First-principles data

Formula, Symmetry, Method, Remark, Result
Bi2TeS5, Cmcm, HSE06 with spin–orbit coupling, -, undoped thermopower at room temperature with ∇T along a -519 uV/K; undoped thermopower at 600 K with ∇T along a -342 uV/K; undoped thermopower at 900 K with ∇T along a -259 uV/K; undoped b-axis Seebeck coefficient at room temperature 563 uV/K; undoped b-axis Seebeck coefficient at 600 K 326 uV/K; undoped b-axis Seebeck coefficient at 900 K 258 uV/K
BaSrGaGeN, P21/m, r²SCAN with spin–orbit coupling, "The undoped crystal's own electrons and holes change the coefficient by 10 μV/K or more up to 10¹⁹ per cm³ at 300 K, up to 10²⁰ at 600 K and up to 10²⁰ at 900 K, and the second set's often at heavier doping and lower temperature too. Those values hang on the gap, and on giving electrons and holes the same relaxation time. r2SCAN usually makes a gap too narrow. HSE06 gives these bands a gap of 0.37 eV", intrinsic Seebeck coefficient along the direction of highest electrical conductivity at room temperature 234 uV/K; intrinsic Seebeck coefficient along the direction of highest electrical conductivity at 600 K 178 uV/K; intrinsic Seebeck coefficient along the direction of highest electrical conductivity at 900 K 149 uV/K; intrinsic S at room temperature along the principal axis with the second-largest σ -228 uV/K; intrinsic S at T = 600 K along the principal axis with the second-largest σ -190 uV/K; intrinsic S at T = 900 K along the principal axis with the second-largest σ -180 uV/K